With DFT-r2SCAN, we obtain for germanium(IV) nitride in I-43d a unit cell volume (28 atoms) of 316.1 Å³. With r2SCANh+SOC, we obtain for Pb1 Rb2 S3 Se1 Th1 in Pm a unit cell volume of 248.7 Å³, a number of formula units Z of 1 and a volume per atom of 31.09 Å³. With DFT-PBEsol, we obtain for Ca1 Ge2 Zn3 in C2/m a unit cell volume of 437.8 Å³ and a number of formula units Z of 4. Calculations on Al3 Cu4 Ga1 Ge4 in I4mm with PET-OMat-S (machine-learned potential) yield a unit cell volume of 384.3 Å³ and a number of formula units Z of 2. Calculations on Al2 Nb1 Ni9 in P4/mmm with DFT-r2SCAN yield a unit cell volume (12 atoms) of 135.6 Å³ and a volume per atom of 11.30 Å³. Calculations on Al1 Ir2 Sr1 Ta1 in I-4m2 with DFT-PBEsol yield a unit cell volume (10 atoms) of 197.3 Å³. Calculations on Ge1 La2 Mo1 O8 in I-4 with DFT-HSE06 yield a unit cell volume of 326.3 Å³ and a number of formula units Z of 2. With r2SCAN+rVV10, we obtain for Bi2 Li1 Nb1 Ni2 in I-42d a unit cell volume (24 atoms) of 441.4 Å³. With GAM, we obtain for Ba2AuS2Br in R-3m a unit cell volume (hexagonal axes, Z = 3) of 709.7 Å³. With HSE06+D3, we obtain for O4 Se1 Te1 in P21 a unit cell volume (24 atoms) of 337.0 Å³. With DFT-PBEsol, we obtain for Cd1 Pb3 S1 Se3 in R3m a unit cell volume (hexagonal axes, Z = 3) of 626.8 Å³. With PET-OMAD-S (machine-learned potential), we obtain for Al1 Ge1 H1 Pb1 in P3m1 a unit cell volume of 74.72 Å³, a number of formula units Z of 1 and a volume per atom of 18.68 Å³.